First-principles data

Formula	Space group	Method	Remark	Formation energy [eV/atom]
nickel indium phosphide (Ni21In2P6)	Fm-3m, No. 225	r²SCAN	-	-0.41
Sc-Co-Zn compound Sc6Co5Zn	Immm, No. 71	r²SCAN	-	-0.31
uranium plutonium oxide (UPu6O12)	R-3, No. 148	r²SCAN	-	-3.57
thallium molybdenum selenide (Tl2MoSe4)	I-42m, No. 121	r²SCAN	-	-0.48
hafnium tantalum carbide (HfTa2C)	Cmmm, No. 65	GGA-PBEsol	-	-0.45
Mn-Cu-Zn compound MnCu4Zn	P4/mmm, No. 123	r²SCAN	-	-0.04
V-Ru compound V5Ru	Cmmm, No. 65	r²SCAN	-	-0.25
titanium chromium germanide (TiCrGe)	P-62m, No. 189	GGA-PBEsol	-	-0.43
Ni2InGaO5	P-1	r2SCAN+U	-	-1.63
Ti-Pt-Al compound Ti2Pt3Al	Cmmm, No. 65	r²SCAN	-	-1.00
copper zinc nickel oxide (Cu2ZnNiO5)	P1, No. 1	r2SCAN+U	-	-0.97
yttrium cobalt iron germanide (YCoFeGe2)	I-4m2, No. 119	r2SCAN-L	doubtful: it includes the strain energy of another functional's geometry	-0.48